Simulation summary

- NbVMo2 in Fm-3m, neutral antisite Mo on the Nb sublattice (Mo(Nb)), 32-atom cell, from the pure elements: HSE (remark: doubtful: it includes the strain energy of another functional's geometry) E_f -0.08 eV
- TaNO in I41md, -4.5% biaxial strain in the (001) plane, other dimensions held: TASK computed band-gap energy 2.60 eV; vs experimental value: TaNO (phase not stated): band gap = 2.4 eV (n-type)
- BaPbSnCl6 in P42nm: r²SCAN+rVV10 average Bader charge of Ba 1.63 e, average Bader charge of Pb 1.36 e, average Bader charge of Sn 1.38 e, average Bader charge of Cl -0.73 e
- Cs5FeO4 in P21/c: r²SCAN+U+rVV10 ratio of bulk to shear moduli (K/G) 2.88, speed of sound (longitudinal) 2.80 km s⁻¹, shear-wave speed cs 1.36 km s⁻¹, Debye sound velocity vD 1.53 km s⁻¹, T_Debye 155 K, κph,min 0.35 W/m-K